PET-OMat-S+D3(BJ) (machine-learned potential) gives CuIn5Te8 (C2) a unit-cell volume (Z = 2) of 934.4 Å³.

LDA predicts that GeSSe (I212121) (remark: doubtful: it relaxed to a cell whose proportions differ from the given one's by over 8%) has a unit-cell volume (12 atoms) of 284.0 Å³.

rev-vdW-DF2 gives Cl2Co (P-3m1) a unit-cell volume of 59.51 Å³, a number of formula units Z of 1 and a volume per atom of 19.84 Å³.

LDA gives B4Fe2Mn (Immm) (remark: doubtful) a unit-cell volume of 102.0 Å³ and a number of atoms in the cell of 14.